DFT results

At the r2SCAN+rVV10 level, BiOF(001) on Cs2PtCl6(100) shows a work of separation of 0.18 J/m², a shortest distance across of 3.16 Å and an interface dipole of 0.11 eV.
At the r2SCAN+rVV10 level, WTe2(001) on Hf5Si3(10-11) shows a work of separation of 1.24 J/m², a shortest distance across of 2.68 Å and a contact potential of 0.986 eV.
At the r2SCAN+rVV10 level, RuO2(100) on CaTiO3(100), lattice match 2 (remark: this method failed a lab check: work of separation) shows a work of separation of 1.72 J/m².
At the r2SCAN+rVV10 level, P42/n Hf3Ge(100) on P4/nmm CaHCl(001) (remark: this method failed a lab check: work of separation) shows a work of separation of 0.77 J/m².
At the r2SCAN+rVV10 level, SnS2(0001) on Sr3P2O8(0001) shows a work of separation of 0.305 J/m², a shortest distance across of 3.19 Å and an interface dipole of 0.641 eV.
According to r2SCAN+rVV10, NbSi2(10-11) on Au(111) has a work of separation of 2.65 J/m², a shortest distance across of 2.42 Å and a contact potential of -0.682 eV.
At the r2SCAN+rVV10 level, a Pt3Sn(111) coating on GeO2(100) (rutile structure) (remark: this method failed a lab check: a work of adhesion's change between two substrates) shows a work of separation of 0.46 J/m², a work of adhesion (at most twice the metal's surface energy) of 0.46 J/m² and a contact angle of 137 degrees.
According to r2SCAN+rVV10, Ti3AlC2(0001) on Cu(110), lattice match 4 has a work of separation of 4.00 J/m², a shortest distance across of 2.49 Å and a contact potential of 0.312 eV.
According to r2SCAN+rVV10, CaF2(111) on GaP(111)B, lattice match 2 has a work of separation of 0.530 J/m², a shortest distance across of 1.91 Å and an interface dipole of -0.674 eV.
At the r2SCAN+rVV10 level, ZnO(11-20) on AlGaAs2(112) [zincblende (110)] shows a work of separation of 1.16 J/m², a shortest distance across of 1.81 Å and an interface dipole of 0.29 eV.
At the r2SCAN+rVV10 level, MgMoO4(110) on InP(110) shows a work of separation of 0.347 J/m², a shortest distance across of 2.31 Å and an interface dipole of -0.435 eV.
At the r2SCAN+rVV10 level, NaScO2(10-14) on ScAlN2(010) [wurtzite (10-10)] shows a work of separation of 1.33 J/m², a shortest distance across of 2.16 Å and an interface dipole of -0.49 eV.